Computed values

Within r2SCAN, Cr2Pd4Au3 [C2/m] is found to have a single-crystal elastic constant C11 of 227 GPa, a single-crystal elastic constant C12 of 137 GPa, a single-crystal elastic constant C13 of 108 GPa, a single-crystal elastic constant C22 of 198 GPa, a single-crystal elastic constant C23 of 133 GPa and a single-crystal elastic constant C33 of 227 GPa.
tetragonal CoRh₂Sb was studied in r2SCAN, where its reflectivity at 450 nm equals 55 %, its reflectivity at 550 nm equals 56 %, its reflectivity at 633 nm equals 53 % and its reflectivity at 650 nm equals 53 %.
Within PBEsol, Nb2NiAl3 [R-3m] is found to have a softest optical mode frequency at q = 0 (negative if unstable) of 127.8 cm-1.
Within TM, Fe₃Ta₂Zr [P4/mmm] (spins ferromagnetic) (remark: doubtful: it includes the strain energy of another functional's geometry) is found to have a formation energy of -0.2 eV/atom.